{"formula": "orthorhombic AuTiZrN", "sg": "Cmcm", "xc": "DFT-r2SCAN", "real part of the dielectric function at 633 nm": -1.4, "imaginary relative permittivity (2nk) at 633 nm": 19}
{"formula": "rhombohedral ZnInGaO4 (indium gallium zinc oxide)", "sg": "R3m", "case": "rhodium dopant on a zinc site (Rh_Zn), at the chemical potential limit most favorable to the defect", "xc": "r2SCAN with HSE06 band edges", "remark": "further charges may be stable", "formation energy for EF in the middle of the band gap [eV]": 0.88}
{"formula": "monoclinic HfTl2Si2O7", "sg": "P2_1/m", "xc": "DFT-HSE06", "calculated min. direct gap [eV]": 5.03, "bandgap calculated with spin–orbit coupling (SOC) [eV]": 4.73, "calculated direct band gap with SOC [eV]": 4.81}
{"formula": "(1 0 0) tetragonal SnCu2Au2Sb surface", "sg": "I4mm", "case": "8.3 Å thick film", "xc": "DFT-HSE06", "calculated band gap [eV]": 0.00}